First-principles data

## Zn2FeSbO6 in #146
r²SCAN+U results
mean on site force constant (Zn): 151 N/m
mean on site force constant (Fe): 224 N/m
mean on site force constant (Sb): 560 N/m
mean on site force constant (O): 213 N/m

## Cu3OF5 in Pc
DFT-r2SCAN results
mean electron mass: 2.90 m_e

## monoclinic sodium antimony disulfide
HSE06+SOC results
undoped conductivity over relaxation time (best conducting, 900 K): 0.00094 ×10¹⁸ per Ω m s
undoped conductivity over relaxation time (second, 900 K): 0.00077 ×10¹⁸ per Ω m s
undoped conductivity over relaxation time (third, 900 K): 0.00017 ×10¹⁸ per Ω m s

## Ca2LaNbO6 in #7, La-site Zr, at the allowed chemical potentials that minimize its formation energy
r²SCAN with HSE06 band edges results
remark: further charges may be stable
formation energy with Fermi level in mid gap: -0.03 eV